Q: What does DFT-r2SCAN give for LiHfPtGa (space group F-43m)?
A: The unit cell volume (16 atoms) is 245.4 Å³.

Q: What does DFT-r2SCAN give for monoclinic Tl2BiO5 (space group #15)?
A: The unit cell volume is 488.5 Å³, the number of formula units Z is 4 and the volume per atom is 15.27 Å³.

Q: What does r²SCAN+rVV10 give for monoclinic Na2Sr2US6 (space group #12)?
A: The unit cell volume is 572.7 Å³ and the number of formula units Z is 2.

Q: What does HISS give for orthorhombic Hf2ZrPd3Zn6 (space group #44)?
A: The unit cell volume (24 atoms) is 384.6 Å³ and the volume per atom is 16.03 Å³.

Task: estimate the SCAN result for B2 PdIn.
Answer: unit cell volume (2 atoms) 34.48 Å³

Task: estimate the DFT-r2SCAN result for orthorhombic ZrCoAl4 (space group #51).
Answer: unit cell volume (12 atoms) 188.4 Å³

Task: estimate the DFT-PBEsol result for orthorhombic VAg (space group #51).
Answer: unit cell volume 59.09 Å³ and number of atoms in the cell 4

Q: What does DFT (LDA) give for CdBe4S2Se3 (space group R3m)?
A: The unit cell volume (hexagonal axes, Z = 3) is 519.7 Å³.

Task: estimate the DFT-r2SCAN result for monoclinic Sr2HfTiO6 (space group #4).
Answer: unit cell volume 258.4 Å³ and number of atoms in the cell 20

Task: estimate the DFT-PBEsol result for La2Au2Ga (space group P4/mbm).
Answer: unit cell volume (10 atoms) 247.9 Å³

Task: estimate the r²SCAN+rVV10 result for Sn3S2SeTe3 (space group R3).
Answer: unit cell volume (hexagonal axes, 27 atoms) 762.9 Å³

Q: What does DFT-r2SCAN give for orthorhombic V5Ir (space group #65)?
A: The unit cell volume (12 atoms) is 158.5 Å³.